Computed values

formula  space group  theory  remark  result
tetragonal V2Os3Al  P4/mmm, #123  r²SCAN  -  net magnetisation 0.00 μB per formula unit
cubic Sc3Tl  Pm-3m, #221  r²SCAN  -  total magnetic moment 1.94 μB/formula unit
tetragonal Ti2MoCo  P4/mmm, #123  GGA-PBE  doubtful  total magnetic moment per formula unit 0.30 μ_B
EuNi3C  Imma  PBE+U  another spin order may be lower  total magnetic moment 6.99 μB/formula unit